Simulation summary

[GFN1-xTB (tight binding)] TiSe2 in P63/mmc (remark: doubtful: it relaxed to a cell whose proportions differ from the given one's by over 8%): unit cell volume = 116.2 Å³, number of atoms in the cell = 6
[PET-OMat-S (machine-learned potential)] Ru2NiCu in R-3m, #166: unit cell volume (hexagonal axes, 12 atoms) = 153.1 Å³, volume per atom = 12.76 Å³
[r2SCAN+rVV10] Cu2CdSnTe3Se in Cm: unit cell volume (16 atoms) = 452.3 Å³, volume per atom = 28.27 Å³
[GGA-PBEsol] VWO5 in I4mm, #107: unit cell volume = 229.6 Å³, number of atoms in the cell = 14